Computed values

monoclinic NbS₄Te₂W₂ (Cm) by optB88-vdW => mean atomic volume 21.6 Å3/atom
LuO₃Rh perovskite by DFT-r2SCAN => mean atomic volume 11.1 Å3/atom
monoclinic HfS₃ (P2₁/m), +3% uniaxial strain along [100] by DFT (LDA) => mean atomic volume 19.2 Å3/atom
triclinic Ge₂O₇Pr₂ (P1) by DFT-r2SCAN => mean atomic volume 14.0 Å3/atom
zinc-blende AlP (F-43m), +2.4% uniaxial strain along [111] by GFN1-xTB (tight binding) => mean atomic volume 21.8 Å3/atom
trigonal V₅W₄ (P3̄m1) by DFT (LDA) => mean atomic volume 13.7 Å3/atom
C14 Os₂Y by r2SCAN+D3 => mean atomic volume 17.7 Å3/atom
monoclinic AsGaO₆Zn₂ (C2/c) by DFT-r2SCAN => mean atomic volume 10.5 Å3/atom